Simulation summary

We ran r2SCAN meta-GGA on PrRh3B2 [P6/mmm, No. 191] and found that its plasma energy (a) is 3.2 eV and its plasma energy (c) is 7.3 eV.